Simulation summary

| Formula | Space group | Method | Lowest Γ-point phonon frequency excluding acoustic modes (imaginary reported as negative) [cm^-1] |
|---|---|---|---|
| Rh$_2$CoNiAl$_4$ | No. 166 | PET-OMat-S (machine-learned potential) | 117.4 |